crystal	symmetry	theory	remark	result
intermetallic Sc₂HfZr₃Al₆	C2	DFT (PBEsol)	doubtful: it relaxed to a cell whose proportions differ from the given one's by over 8%	volume of the unit cell 897.3 Å³; number of formula units Z 4
scheelite-type SrMoO4	I41/a	r2SCAN meta-GGA	-	unit cell volume (Z = 4) 350.9 Å³
ytterbium iron germanide (YbFe₄Ge₂)	P4₂/mnm	SevenNet-l3i5 (machine-learned potential)	-	cell volume 202.6 Å³; number of atoms in the cell 14
Ta3Ru2In3	P-62m	PET-MAD-S 1.6 (machine-learned potential)	-	volume of the unit cell (Z = 1) 144.6 Å³; volume per atom 18.07 Å³
thorium rhodium arsenide (ThRhAs)	F4̄3m	r2SCAN meta-GGA	-	unit cell volume (Z = 4) 273.7 Å³
Cu2FeF6	P-1	r²SCAN+U	-	conventional cell volume 253.6 Å³; number of atoms in the cell 18
molybdenum tungsten boride (MoWB)	P4/mbm	PET-OMat-S (machine-learned potential)	-	cell volume 148.0 Å³; number of formula units Z 4
Li₂GeMoS₆	R3̄	DFT (PBEsol)	-	unit cell volume (hexagonal axes, 30 atoms) 515.7 Å³